DFT results

Task: estimate the r2SCAN meta-GGA result for BaInAlF6(11-20) surface [No. 156] (outermost layer 2 F, subsurface BaInAlF2).
Answer: energy separation of unfilled surface states below the conduction-band bottom 0.61 eV and azimuthally averaged tensile surface stress 0.3 N/m

Q: What does r2SCAN meta-GGA give for ZnSnAsP(0 0 1) surface [No. 24] (outermost layer a half layer of As, subsurface Sn)?
A: The energy separation of unfilled surface states below the conduction-band bottom is 0.12 eV and the azimuthally averaged tensile surface stress is 1.1 N/m.